Calculated properties

At the DFT-PBEsol level, the (100) surface of Ni3Fe (space group P4/nmm) (3.7 Å film) shows a surface energy per unit area of 2.74 J/m^2.
According to r²SCAN+rVV10, the (20-21) facet of Ni3Sn-type InTi3 has a surface energy per unit area of 1.94 J/m^2.
According to PET-OMat-S (machine-learned potential), the (10-10) facet of In3SbTe2 (IST) (space group P-3m1, No. 164) (11.2 Å thin film) has a surface energy per unit area of 0.31 J/m^2.
At the PET-OMAD-S (machine-learned potential) level, the (110) surface of CsCl-type LaTl (space group Pm-3m) (8.3 Å film) shows a surface energy per unit area of 0.61 J/m^2.
At the HISS level, the (110) surface of Y5RhAu4 (space group P4/mmm) (7.5 Å film) (remark: doubtful: it includes the strain energy of another functional's geometry) shows a surface energy per unit area of 1.10 J/m^2.
According to DFT-r2SCAN, the (0001) surface of MnSb2O6 (space group P-31m) has a surface energy per unit area of 0.68 J/m^2.
At the r²SCAN+rVV10 level, the (310) surface of skutterudite CoAs3 (space group Im-3) (no spin) (remark: may be polar) shows a surface energy per unit area of 1.53 J/m^2.
According to DFT-PBEsol, the (101) facet of Ga2V6C (space group I4/mmm, No. 139) (8.8 Å thin film) has a surface energy per unit area of 2.47 J/m^2.
At the r²SCAN+U level, the (101) facet of melilite CoSr2Ge2O7 (O (out of GeO) termination above Sr, O, O, Ge (out of GeO) and O) shows a surface energy per unit area of 0.91 J/m^2.
According to r²SCAN+rVV10, the (100) surface of ZrAl2Si (space group I4/mmm) (9.6 Å film) (remark: doubtful: it includes the strain energy of another functional's geometry) has a surface energy per unit area of 1.84 J/m^2.
According to r²SCAN+U, the (0001) facet of Mo2FeTlO8 (space group P-3, No. 147) (remark: may be polar) has a surface energy per unit area of 0.57 J/m^2.
At the r²SCAN+rVV10 level, the (010) facet of SnCu2Te3 (space group Imm2, No. 44) (Te termination above Cu) shows a surface energy per unit area of 0.44 J/m^2.